Within r²SCAN+D3(BJ), C10H12N4O5S (P1) is found to have a volume of the conventional unit cell (32 atoms) of 295.3 Å³.
Within rVV10, AtBr₃ (Cmc2₁) is found to have a conventional cell volume of 566.8 Å³ and a number of atoms in the cell of 16.